First-principles data

Crystal, Space group, Functional, Remark, Result
Mg2Y3Ag, P4/mmm, optB88-vdW, -, formation energy -0.19 eV per atom
Cu2ZnSiTe2S2, C2, DFT-r2SCAN, signs depend on the cell's orientation, ionic Pockels coefficient r32 0.57 pm/V; ionic Pockels coefficient r63 0.37 pm/V; ionic Pockels coefficient r52 0.33 pm/V; ionic Pockels coefficient r43 0.22 pm/V; ionic Pockels coefficient r41 0.08 pm/V; ionic Pockels coefficient r22 0.69 pm/V
LaGaZrO5, C2/c, DFT-r2SCAN, -, energy above the convex hull 33 meV per atom; cohesion energy 6.57 eV per atom; density 5.63 g/cm^3
CrAl3, Pm-3m, DFT-r2SCAN, -, wavelength of the reflectance dip 630 nm; reflectivity at the dip 55 %